| compound | space group | theory | result |
|---|---|---|---|
| rhombohedral TbRbO$_{2}$ | R$\bar{3}$m, rhombohedral | r²SCAN | cell volume V (hexagonal axes, Z = 3) 207.6 Å³; volume per atom 17.30 Å³ |
| tetragonal Os$_{2}$ReTiZrSc | P4mm, tetragonal | r²SCAN | cell volume V 98.16 Å³; number of atoms in the cell 6; volume per atom 16.36 Å³ |
| α-GeSe | Pnma | rev-vdW-DF2 | cell volume V 187.6 Å³; number of atoms in the cell 8 |
| MoZrTiN3 | I4mm | PBE | cell volume V 129.6 Å³; number of atoms in the cell 12 |
| 2H-molybdenum(IV) telluride | - | r²SCAN+rVV10 | cell volume V (Z = 2) 154.7 Å³; volume per atom 25.79 Å³ |
| monoclinic Ta$_{2}$AlMgN$_{5}$ | Cm, monoclinic | r²SCAN | cell volume V (18 atoms) 196.2 Å³ |
| trigonal Ga$_{3}$In$_{5}$S$_{8}$ | P3m1, trigonal | rev-vdW-DF2 | cell volume V 394.9 Å³; number of atoms in the cell 16 |
| orthorhombic Al$_{2}$GaPAs$_{2}$ | Imm2, orthorhombic | LDA | cell volume V 258.9 Å³; number of formula units Z 2 |
| (NO)(AsF6) | Pa-3 | r²SCAN+rVV10 | cell volume V (Z = 8) 889.9 Å³; volume per atom 12.36 Å³ |
| Rb2FeO3 | C2/c | r²SCAN | cell volume V (24 atoms) 402.5 Å³ |
| monoclinic Ti$_{2}$CoTe$_{4}$ | C2/m, monoclinic | PBEsol | cell volume V 297.2 Å³; number of formula units Z 2 |
| trigonal BiSnIn$_{2}$Au | P3m1, trigonal | r²SCAN | cell volume V 136.7 Å³; number of atoms in the cell 5 |
| monoclinic Nb$_{4}$AsP$_{3}$ | Cm, monoclinic | r²SCAN | cell volume V (16 atoms) 261.8 Å³ |
| wurtzite aluminium antimonide | - | rSCAN | cell volume V 117.6 Å³; number of formula units Z 2 |
| BaCo4SnO7 | I-4 | r²SCAN+U | cell volume V 335.1 Å³; number of atoms in the cell 26 |
| monoclinic VKHSe$_{2}$O$_{7}$ | P2$_{1}$/m, monoclinic | r²SCAN+U | cell volume V (Z = 2) 332.9 Å³; volume per atom 13.87 Å³ |
| cubic ZrMg$_{6}$O$_{8}$ | Fm$\bar{3}$m, cubic | HSE06 | cell volume V (60 atoms) 630.0 Å³; volume per atom 10.50 Å³ |
| orthorhombic AlScN$_{2}$ | Amm2, orthorhombic | r²SCAN | cell volume V 239.5 Å³; number of formula units Z 6 |
| IrNiGe2 | Pmc21 | r²SCAN | cell volume V (Z = 2) 115.8 Å³ |
| monoclinic MnCuLi$_{3}$O$_{5}$ | C2/m, monoclinic | r²SCAN+U | cell volume V 341.2 Å³; number of formula units Z 4 |
| monoclinic HfBaGe$_{2}$O$_{7}$ | P2$_{1}$/c, monoclinic | r²SCAN | cell volume V (Z = 4) 671.0 Å³ |
| orthorhombic MgBa$_{3}$Si$_{8}$ | Cmmm, orthorhombic | SevenNet-l3i5 (machine-learned potential) | cell volume V 587.8 Å³; number of atoms in the cell 24; volume per atom 24.49 Å³ |
| MnFe2Ni3 | P2/m | MEAM (force field) | cell volume V (6 atoms) 69.40 Å³ |
| LuNi2B2C | I4/mmm | r²SCAN | cell volume V 124.8 Å³; number of atoms in the cell 12; volume per atom 10.40 Å³ |
| tetragonal InK$_{2}$H$_{5}$ | P4/mmm, tetragonal | LDA | cell volume V 127.0 Å³; number of atoms in the cell 8 |
| orthorhombic NbTaTi$_{2}$O$_{8}$ | Immm, orthorhombic | r²SCAN | cell volume V (24 atoms) 268.5 Å³ |
| orthorhombic caesium iodate | Pmn2$_{1}$, orthorhombic | r²SCAN | cell volume V (10 atoms) 206.1 Å³; volume per atom 20.61 Å³ |
| orthorhombic Pt$_{2}$Fe$_{5}$Ru | Cmmm, orthorhombic | PBE | cell volume V (16 atoms) 211.0 Å³ |
| cubic Cr$_{5}$AlSe$_{8}$ | F$\bar{4}$3m, cubic | r²SCAN | cell volume V (56 atoms) 1192 Å³; volume per atom 21.28 Å³ |
| trigonal MoHf$_{3}$Mg | P3, trigonal | r²SCAN | cell volume V 1571 Å³; number of atoms in the cell 75 |
| hexagonal NaRbCsP | P6$_{3}$mc, hexagonal | LDA | cell volume V 261.7 Å³; number of atoms in the cell 8; volume per atom 32.71 Å³ |
| orthorhombic Bi$_{3}$Ca$_{2}$ | Immm, orthorhombic | PBEsol | cell volume V (10 atoms) 313.2 Å³; volume per atom 31.32 Å³ |